sphalerite ZnSe | HSE06 with spin-orbit coupling where it matters, at 300 K | n-type DOS effective mass md* at the HSE06 level: 0.14 mₑ
Ga1 Ge1 Se1 [P-3m1] | HSE06 with spin-orbit coupling where it matters, at 300 K | n-type DOS effective mass md* at the HSE06 level: 0.11 mₑ
perovskite KTaO3, carriers: electrons | HSE06 with spin-orbit coupling where it matters, at 300 K | n-type DOS effective mass md* at the HSE06 level: 0.78 mₑ